Calculated properties

formula, space group, functional, remark, result
iron, "Fm3̄m, no. 225", DFT-LDA, doubtful, volume of the unit cell 38.47 Å³; number of atoms in the cell 4; volume per atom 9.618 Å³
F₆KNRb₂, "Fm3̄m, no. 225", SCAN+rVV10, -, cell volume 616.9 Å³; number of formula units Z 4; volume per atom 15.42 Å³
Ta2Ru3In, P4/mmm, PET-MAD-S 1.6 (machine-learned potential), -, cell volume (6 atoms) 97.45 Å³
V2MoB6, R-3m, GGA-PBE, -, cell volume V (hexagonal axes) 220.7 Å³; number of atoms in the cell 27
Cu₃Sc₃Se₈Si, "P4̄, no. 81", PET-OMAD-S (machine-learned potential), -, unit-cell volume 357.4 Å³; number of formula units Z 1
LN, "Fmm2, no. 42", r²SCAN, -, cell volume V (60 atoms) 1015 Å³
rhombohedral aluminium fluoride, -, GGA-PBEsol, -, "cell volume (hexagonal axes, Z = 6) 265.8 Å³; volume per atom 11.08 Å³"
AuPdSr₂, "Fm3̄m, no. 225", r²SCAN, -, unit cell volume (Z = 4) 424.8 Å³